Computed values

Na3BiMg2O6 in C2/m, monoclinic was studied in DFT (r2SCAN), where its specific heat at constant volume at 298 K equals 0.570 J/(g K).
Ru2Co5Ni3 in P3m1, trigonal was studied in DFT (PBEsol), where its electronic DOS in a window of about ±0.4 eV centered on the Fermi energy equals 1.201 states/eV per atom, its spin polarization ratio near the Fermi energy equals -30.82 % and its largest on-site spin moment equals 1.750 Bohr magnetons.
A neutral mercury vacancy defect in Ag2HgGeS4 in Pc, monoclinic (Hg-rich regime) was studied in DFT (r2SCAN), where its E_f (unrelaxed) equals 2.50 eV and its net magnetic moment change Δμ equals 0.0 Bohr magnetons.
CVMo in P3m1, trigonal (3:3 superlattice) was studied in AM05, where its volume equals 11.5 Å^3/atom.
Within r2SCAN+U+rVV10, Cs2NaMoBr6 in Fm-3m, cubic is found to have an electric field gradient (EFG) V_zz at cesium nuclei of 0.00 ×10²¹ V/m², an electric field gradient (EFG) V_zz at sodium nuclei of 0.00 ×10²¹ V/m², an electric field gradient (EFG) V_zz at molybdenum nuclei of 0.00 ×10²¹ V/m², an electric field gradient (EFG) V_zz at bromine nuclei of 24.4 ×10²¹ V/m², a η_Q(Br) of 0.00 and an absolute value of eQV_zz/h at the bromine nucleus of 182 MHz.
Fe2IrO6 in P42/mnm was studied in r2SCAN+U, where its volume equals 10.5 Å^3/atom.
Within DFT (r2SCAN), Ba2SrAl2Sn2 in Immm is found to have an absolute value of eQV_zz/h at the strontium nucleus of 10.2 MHz, a highest NQR transition frequency for Sr of 1.58 MHz, an electric field gradient (EFG) V_zz at aluminum nuclei of -1.87 ×10²¹ V/m², a η_Q(Al) of 0.32, an absolute value of eQV_zz/h at the aluminum nucleus of 6.64 MHz and a highest NQR transition frequency for Al of 1.95 MHz.
Within DFT (r2SCAN), MgCr2Ir3 in P4/mmm, tetragonal is found to have an enthalpy of formation of -0.27 eV per atom.
Within PBEsol+SOC, beta-RbCrCl3 (remark: not the ground state) is found to have a net magnetic moment μ of 0.80 μB/atom.
Sc2Ir5GaB2 in P4/mbm was studied in DFT (r2SCAN), where its interband ε_2 at 0.5 eV equals 24, its interband ε_2 at 0.75 eV equals 17, its interband ε_2 at 1 eV equals 16, its interband ε_2 at 1.25 eV equals 20, its interband ε_2 at 1.5 eV equals 19 and its interband ε_2 at 2 eV equals 19.
HgCoC4N4Se4 in I-4, tetragonal ((001) in-plane biaxial strain of +1.6%) was studied in TPSS, where its net magnetic moment μ equals 0.21 μB/atom.
LaCo2As2 in P4/nmm, tetragonal was studied in DFT (r2SCAN), where its Bader partial charge averaged over La sites equals 1.53 e, its Bader partial charge averaged over Co sites equals -0.08 e and its Bader partial charge averaged over As sites equals -0.69 e.
Within DFT (PBEsol), Ba3Sc2Cu2O5S2 in I4/mmm (+1% biaxial strain in the (110) plane) is found to have a volume of 16.4 Å^3/atom.
Within TPSSh, BTe3O3F15 in P63/m, hexagonal ((0001) in-plane biaxial strain of +3%) is found to have a calculated E_g (direct) of 5.794 eV.
An arsenic dopant on a silicon site in Sc2SiS in Cmcm, orthorhombic (1/8 substitution) was studied in r2SCAN+SOC, where its electronic DOS in a window of about ±0.4 eV centered on the Fermi energy equals 0.473 states/eV per atom.
B3GaP4 in P3m1, trigonal was studied in GFN1-xTB (tight binding), where its bulk modulus equals 121 GPa.